Computed values

Calculations on calcium gold aluminum sulfide (CaAu₂AlS₄) (I-42m, tetragonal) with PBEsol yield a unit cell volume of 318.8 Å³ and a number of atoms in the cell of 16.
Calculations on aluminum molybdenum carbide (Al₃MoC₄) (R-3m, rhombohedral) with r²SCAN yield a volume of the unit cell (hexagonal axes, Z = 3) of 234.4 Å³ and a volume per atom of 9.767 Å³.
With PET-OMAD-S (machine-learned potential), we obtain for Sr₂GeO₂Te₂ (C2/m, monoclinic) a conventional cell volume of 314.4 Å³ and a number of formula units Z of 2.
Calculations on CaSrTi2O6 (P4/mmm) with PBEsol yield a unit-cell volume of 116.0 Å³ and a number of atoms in the cell of 10.
Calculations on La₆SeSO₆ (R3, rhombohedral) with r²SCAN yield a conventional cell volume (hexagonal axes) of 901.1 Å³, a number of formula units Z of 3 and a volume per atom of 21.46 Å³.
With PBEsol, we obtain for intermetallic IrCo₇ (R-3m, rhombohedral) a unit cell volume (hexagonal axes, 24 atoms) of 266.5 Å³.
With PBEsol, we obtain for titanium nitride (TiN) (P-6m2, hexagonal) a volume of the unit cell of 19.11 Å³ and a number of formula units Z of 1.
Calculations on chalcopyrite ZnSnN₂ (I-42d, tetragonal) with r²SCAN yield a conventional cell volume of 216.2 Å³, a number of atoms in the cell of 16 and a volume per atom of 13.51 Å³.